Calculated properties

When PtSe in P42/mmc is calculated with r2SCAN meta-GGA, the volume of the unit cell (Z = 2) is 86.60 Å³. When Fe5W3B8 in C2 is calculated with r2SCAN meta-GGA, the volume of the unit cell is 292.6 Å³, the number of atoms in the cell is 32 and the volume per atom is 9.143 Å³. We ran DFT (PBEsol) on tetragonal Ga2S2Se in I4_1md and found that its unit cell volume (20 atoms) is 493.6 Å³. When monoclinic La2NiGeO6 in P2_1/c is calculated with r²SCAN+U, the conventional cell volume (20 atoms) is 236.0 Å³ and the volume per atom is 11.80 Å³.